Calculations on tetragonal intermetallic Ta₃Pb (space group I-42m) with DFT-PBEsol yield a cell volume V of 629.0 Å³, a number of formula units Z of 8 and a volume per atom of 19.66 Å³.
With SOGGA11, we obtain for orthorhombic Cd₄S₃Se (space group Pmmm) a cell volume V of 168.0 Å³, a number of formula units Z of 1 and a volume per atom of 20.99 Å³.
Calculations on tetragonal CaMgSb (calcium magnesium antimonide) (space group I4/mmm) with r2SCAN+rVV10 yield a cell volume V of 316.9 Å³, a number of atoms in the cell of 12 and a volume per atom of 26.41 Å³.
Calculations on tetragonal intermetallic La₂CdCu (space group P4/mmm) with DFT-HSE06 yield a cell volume V (Z = 1) of 110.6 Å³.
Calculations on monoclinic intermetallic NiAgCu₆ (space group P2/m) with DFT-r2SCAN yield a cell volume V (8 atoms) of 96.58 Å³.
Calculations on YScAl2N4 (space group R-3m) with PET-MAD-S 1.6 (machine-learned potential) yield a cell volume V (hexagonal axes, 48 atoms) of 507.2 Å³ and a volume per atom of 10.57 Å³.
Calculations on tetragonal intermetallic Fe₆CoPt (space group P4/mmm) with DFT-PBEsol yield a cell volume V (8 atoms) of 94.20 Å³ and a volume per atom of 11.78 Å³.
With optB86b-vdW, we obtain for hexagonal Mg₃Y₃PtSi₂ (magnesium yttrium platinum silicide) (space group P-62m) a cell volume V of 189.6 Å³ and a number of formula units Z of 1.
Calculations on tetragonal zirconium monosulfide (ZrS) (space group P4/nmm) with LAK yield a cell volume V of 75.36 Å³, a number of formula units Z of 2 and a volume per atom of 18.84 Å³.
With DFT (LDA), we obtain for monoclinic Sn₂PbSi₅ (tin lead silicide) (space group Cm) a cell volume V of 390.7 Å³ and a number of atoms in the cell of 16.
Calculations on tetragonal intermetallic Mg₅In₄Al (space group P4/mmm) with DFT-PBEsol yield a cell volume V of 217.7 Å³, a number of formula units Z of 1 and a volume per atom of 21.77 Å³.
With DFT-PBEsol, we obtain for Sr2TiSnO6 (space group P4/mmm) a cell volume V (10 atoms) of 126.1 Å³ and a volume per atom of 12.61 Å³.
Calculations on Li6AsBi (space group P-6m2) with r2SCAN+SOC yield a cell volume V (8 atoms) of 149.1 Å³.
With rev-vdW-DF2, we obtain for 1T-chromium ditelluride a cell volume V (Z = 1) of 75.56 Å³.
Calculations on RhAs (space group Pnma) with DFT-PBEsol yield a cell volume V (Z = 4) of 123.0 Å³.
Calculations on orthorhombic MgHgS₂ (magnesium mercury sulfide) (space group Pmn2₁) with PET-OMAD-S (machine-learned potential) yield a cell volume V of 190.4 Å³ and a number of formula units Z of 2.
With DFT-r2SCAN, we obtain for orthorhombic perovskite gadolinium orthogallate a cell volume V of 224.4 Å³ and a number of formula units Z of 4.
With r2SCAN+rVV10, we obtain for monoclinic In₂Zr₃Te₆ (indium zirconium telluride) (space group C2/m) a cell volume V (22 atoms) of 676.1 Å³.
With DFT (LDA), we obtain for cubic intermetallic Fe₃Sn (space group Fm-3m) a cell volume V of 198.6 Å³, a number of atoms in the cell of 16 and a volume per atom of 12.41 Å³.
With DFT-r2SCAN, we obtain for monoclinic Ga₄AlP₄As (space group Cm) a cell volume V of 415.0 Å³ and a number of formula units Z of 2.
With DFT-HSE06, we obtain for tetragonal SCOC (Sr₂CuO₂Cl₂) (space group I4/mmm) a cell volume V of 251.2 Å³ and a number of formula units Z of 2.
Calculations on TaMo6 (space group R-3m) with DFT-r2SCAN yield a cell volume V (hexagonal axes) of 335.4 Å³ and a number of atoms in the cell of 21.
With DFT-r2SCAN, we obtain for orthorhombic intermetallic Ti₂Co₃Pt₃ (space group Pmmm) a cell volume V of 107.3 Å³, a number of atoms in the cell of 8 and a volume per atom of 13.41 Å³.
With MACE-MPA-0 (machine-learned potential), we obtain for tetragonal intermetallic U₂Co₂In (space group P4/mbm) a cell volume V of 182.2 Å³, a number of atoms in the cell of 10 and a volume per atom of 18.22 Å³.
With DFT-r2SCAN, we obtain for Mg2ZrRh3 (space group P-3m1) a cell volume V (Z = 2) of 188.5 Å³.
Calculations on orthorhombic ZrNiSi₂ (zirconium nickel silicide) (space group Pmn2₁) with DFT-PBE yield a cell volume V of 115.9 Å³ and a number of formula units Z of 2.
With rev-vdW-DF2, we obtain for rhombohedral Pb₂Bi₂Te₅ (lead bismuth telluride) (space group R3m) a cell volume V (hexagonal axes) of 958.4 Å³ and a number of formula units Z of 3.
With DFT-r2SCAN, we obtain for monoclinic Cu₄Cd₂Si₂Te₃Se₅ (space group Cm) a cell volume V of 796.8 Å³, a number of formula units Z of 2 and a volume per atom of 24.90 Å³.
With rVV10, we obtain for hexagonal V₄AuSnC₂ (vanadium gold tin carbide) (space group P-6m2) a cell volume V (8 atoms) of 107.0 Å³ and a volume per atom of 13.37 Å³.
With r2SCAN+U, we obtain for Ba3Ni3O8 (space group P-3m1) a cell volume V (14 atoms) of 205.1 Å³.
With DFT-r2SCAN, we obtain for Ga4B2P5Sb (space group P3m1) a cell volume V of 221.5 Å³, a number of atoms in the cell of 12 and a volume per atom of 18.46 Å³.
With r2SCAN+rVV10, we obtain for K3Na3Bi7Te14 (space group P3m1) a cell volume V of 925.3 Å³ and a number of formula units Z of 1.